BaSnNb2O8 (C2/m)
functional: r2SCAN meta-GGA
energy above hull (E$_{hull}$): 124 meV atom⁻¹
cohesive energy: 6.09 eV/atom
ρ: 4.56 g/cm³
formation energy with SOC: -2.682 eV/atom

AgHf$_4$N$_2$S (No. 187)
functional: r2SCAN+SOC
V/N: 15.1 A^3/atom

BaFe3(PO4)3 (Imma)
functional: r2SCAN+U
V$_{zz}$ at the Ba nucleus: 12.4 ×10²¹ V/m²
(V$_{xx}$ − V$_{yy}$)/V$_{zz}$ at the Ba site: 0.18
size of the Ba NMR quadrupolar coupling C$_{Q}$: 70.9 MHz
highest ν$_{NQR}$(Ba): 35.7 MHz

Cs$_{2}$AgNp$_{3}$S$_{8}$ (P1)
functional: r2SCAN+rVV10 shifted to the HSE06 gap
calculated absorption edge offset above E$_{g}$: 0.05 eV
direct absorption onset at α = 10 μm⁻¹: 1.22 eV
α$_{direct}$ at λ = 589 nm: 11 per μm
ideal solar cell efficiency η (thickness L = 0.5 μm, direct absorption): 27.3 %

Y$_{2}$Pd$_{3}$Ag$_{2}$ (C2/m)
functional: r2SCAN meta-GGA
Y 4d partial density of states at the Fermi level per eV per Y atom: 0.71
Pd 4d partial density of states at the Fermi level per eV per Pd atom: 0.18
Ag 4d partial density of states at the Fermi level per eV per Ag atom: 0.051

3C-SiC (001) contacted by ScNiSi
functional: r2SCAN meta-GGA
interfacial energy: 2.14 J/m2

Te$_{2}$Se (P6$_{3}$mc), 300 K
functional: r2SCAN+rVV10
median group velocity v$_{g}$ of the heat carriers in the most thermally resistive direction: 1.1 km s⁻¹
median lifetime of heat-carrying phonons along the direction of lowest thermal conductivity: 29 ps

Ce$_{3}$ScO$_{4}$Br$_{4}$ (Amm2)
functional: r2SCAN+rVV10
calculated minimum direct energy gap: 0.69 eV

tetragonal garnet calcium metagermanate(100) surface
functional: r2SCAN meta-GGA
specific surface energy: 2.11 J/m2

PtHg$_{4}$(110) surface (Im$\bar{3}$m), terminated by a half layer of Hg over PtHg$_{2}$
functional: r2SCAN meta-GGA
mean of the two principal surface stresses (tension positive): 0.2 N/m

I-42d AgGaS2(110) on I-42d MgGeP2(110)
functional: r2SCAN+rVV10
W$_{sep}$: 1.56 J/m2
shortest nearest-neighbor distance across the interface: 2.31 Å
interface dipole Δ: 0.343 eV

argutite (germanium dioxide), (As$_{Ge}$–As$_{Ge}$) defect complex
functional: r2SCAN meta-GGA
complex binding energy (As$_{Ge}^{•}$ + As$_{Ge}^{•}$ -> (As$_{Ge}$–As$_{Ge}$)$^{••}$, energy released on pairing): -0.33 eV
complex binding energy (As$_{Ge}$′ + As$_{Ge}^{•}$ -> (As$_{Ge}$–As$_{Ge}$)$^{×}$, energy released on pairing): 0.65 eV

Mg$_{8}$Au$_{2}$In (Imm2)
functional: r2SCAN meta-GGA
V$_{zz}$ at the In nucleus: -4.30 ×10²¹ V/m²
(V$_{xx}$ − V$_{yy}$)/V$_{zz}$ at the In site: 0.22
size of the In NMR quadrupolar coupling C$_{Q}$: 80.3 MHz
highest ν$_{NQR}$(In): 13.3 MHz

In$_{2}$Si$_{2}$S$_{3}$O$_{3}$ (P1)
functional: DFT (PBEsol)
K$_{0}$: 74 GPa

Na$_{2}$Mg$_{6}$(CO$_{3}$)$_{7}$ (P$\bar{3}$)
functional: HSE06 hybrid DFT
magnetic moment: 0.00 μ_B/atom

AgNb$_{3}$O$_{8}$ (Ibam), V$_{Nb}$ center, on the 8j site with fractional coordinates 0.25, 0.23, 0
functional: r2SCAN with HSE06 band edges
transition level ε(3-/2-) measured from the VBM: 1.38 eV
transition level ε(3-/2-) measured down from the CBM: 1.66 eV
transition level ε(5-/3-) measured from the VBM: 1.56 eV
transition level ε(5-/3-) measured down from the CBM: 1.48 eV